orthorhombic CuTa2O6 by r²SCAN -> energy above the convex hull 2 meV/atom, atomisation energy per atom 6.67 eV per atom, ρ_calc 8.15 g cm⁻³, formation energy E_f calculated with spin–orbit coupling (SOC) -2.569 eV per atom
Tb2RhSi3 (P63/mmc) by r²SCAN -> unscreened Drude plasma energy 2.87 eV, position of the lowest plasmon resonance 16.19 eV, solar absorptance of an opaque sample 48 %, visible light transmittance of a 10 nm film 26 %, hyperbolic bandwidth 0.00 eV, interband ε_2 averaged over 800–2500 nm 25
Cd2PdF8 (C2/m) by r²SCAN shifted to the HSE06 gap -> n(589 nm) at 4° from c 1.71, index of refraction for b-polarized light (589 nm) 1.77, 589 nm index of refraction with vibration direction approximately normal to (100) 1.82
Ca5Ga2N4 (Cmce) by r²SCAN -> highest phonon frequency ω_max 578 1/cm, average phonon frequency ⟨ω⟩ 271 1/cm, Debye temperature θ_D from the average phonon frequency 519 K, max. phononic bandgap width 13 1/cm, zero-point energy 50.3 meV/atom, constant-volume specific heat capacity at 298 K 0.590 J g⁻¹ K⁻¹
SrPd3Al2 (P6/mmm), (10-11) surface, ending in half a plane of Pd over Al by r²SCAN -> work function 3.94 eV
CaF2 (Fm-3m), Ca vacancy by HSE06 (remark: the host may rearrange around v_Ca(+1); a lower state of v_Ca(+1) may be missing) -> total magnetization for charge state q = +1 1 Bohr magnetons
1L SnS in contact with TaC(100) by r²SCAN+rVV10 (remark: the sheet didn't stay whole) -> rigid work of separation 0.833 J/m2, equilibrium interlayer distance d_eq 2.881 Å, work function Φ of the contact 3.673 eV, ΔE_vac on adding the sheet -0.032 eV
TlV3O8 (P21/m), absolute temperature 300 K by r²SCAN -> median speed of heat-carrying phonons along the highest-κ direction 1.7 km/s, median lifetime of the phonons responsible for heat conduction along the easiest heat-flow direction 1.2 ps
(100) ordered In0.5Al0.5Se surface (I4/mcm) by r²SCAN+rVV10 (remark: perhaps lowered by a distortion) -> surface energy γ 0.31 J/m2
(120) marcasite-type RuN2 surface by r²SCAN -> surface energy γ 1.41 J/m2
SrZnSbF (P4/nmm) by r²SCAN -> magnetic moment per atom 0.00 μB/atom
NbWSi3C5 (P3m1) by SevenNet-l3i5 (machine-learned potential) -> G_H 56.54 GPa, Hill-averaged Young's modulus 153.8 GPa, elastic stiffness coefficient c11 270.5 GPa, elastic stiffness coefficient c12 115.3 GPa, elastic stiffness coefficient c13 123.1 GPa, elastic stiffness coefficient c33 418.0 GPa
SbSiTe3 (R-3) by r²SCAN -> ρ_calc 5.18 g cm⁻³, ΔE vs. competing phases -19 meV/atom, atomisation energy per atom 2.95 eV per atom
(110) Nb2RuPdSn2 surface (I-42d), top layer Nb2RuPdSn2, then Nb2RuPdSn2, from the bulk band edges by HSE06 -> surface electron affinity χ 3.71 eV
YCuSe2 (C2/m), at 300 K by r²SCAN -> phononic part of the thermal conductivity for heat flow along the crystallographic a axis 2.3 W/(m·K), phonon thermal conductivity along b 3.6 W/(m·K), c-axis phonon thermal conductivity k_ph 2.0 W/(m·K)
C16H8Br8GaS4Se8 (C2/c), -1% uniaxial strain along [001] by rVV10 -> density of states within about 0.4 eV of the Fermi energy 0.074 states/eV per atom
ordered CdSe0.25S0.75 (Pmn21), lithium replacing cadmium (LiCd), 2a (0, 0.16, 0) by r²SCAN+rVV10 with HSE06 band edges (remark: further charges may be stable) -> number of unpaired electrons (q = 0) 1, number of unpaired electrons (q = -1) 0.00
Rb2Zn3O4 (C2/c), absolute temperature 300 K by r²SCAN -> upper cut-off frequency enclosing 50% of the integrated spectral thermal conductivity κ(ω) 45 1/cm, upper cut-off frequency enclosing 90% of the integrated spectral thermal conductivity κ(ω) 173 1/cm
BiTe2 (C2/m) by HSE06+SOC -> Seebeck coefficient at zero doping and 300 K with 1/τ(E) ∝ DOS(E) -201 μV/K, Seebeck coefficient at zero doping and 600 K with 1/τ(E) ∝ DOS(E) -104 μV/K, Seebeck coefficient at zero doping and 900 K with 1/τ(E) ∝ DOS(E) -64 μV/K
C7H15NO3 (P21) by r²SCAN+rVV10 -> V_zz at the N nucleus -0.117 ×10²¹ V/m², N quadrupolar asymmetry parameter η_Q 0.97, magnitude of C_Q(N) 0.058 MHz, highest N NQR frequency 0.058 MHz
Ga4As2BiP (I-4) by LDA -> mixing enthalpy with respect to I-42d Ga2AsBi and I-42d Ga2AsP 30.34 meV/atom, highest Gamma-point phonon wavenumber of the calculated cell 336.1 1/cm
Ca2RhZn (P21/m) by r²SCAN -> (ρλ)_max (worst transport axis) 39.1 ×10⁻¹⁶ Ω m²
Hf2BTe (R-3m) by r²SCAN -> hafnium 5d density of states at the Fermi energy per eV per hafnium atom 0.57, boron 2p density of states at the Fermi energy per eV per boron atom 0.15, tellurium 5s density of states at the Fermi energy per eV per tellurium atom 0.008, tellurium 5p density of states at the Fermi energy per eV per tellurium atom 0.17
Pd3SnTe (Pmc21) by r²SCAN -> volume 20.2 A^3/atom